DFT results

According to r²SCAN+rVV10, ZnBaCl4 (Pbcn) has an electrons per atom (filled shells, Ba 5p) of 6.0, a band centre from the valence band top (filled shells, Ba 5p) of -10.59 eV, an electrons per atom (filled shells, Zn 3d) of 10, a band centre from the valence band top (filled shells, Zn 3d) of -4.81 eV, an electrons per atom (filled shells, Cl 3p) of 5.7 and a band centre from the valence band top (filled shells, Cl 3p) of -1.29 eV.